Calculated properties

Calculations on tetragonal intermetallic Mg2ZrIn3 in P4/mmm, no. 123 with r2SCAN yield a net spin moment of 0.00 μ_B/atom.

With vdW-DF-cx, we obtain for 1T-tantalum(IV) sulfide in P-3m1, no. 164 a formation enthalpy of -1.11 eV per atom. In experiments on TaS2 (phase not stated), the formation enthalpy is -354 kJ/mol, or -1.223 eV/atom (298.15 K).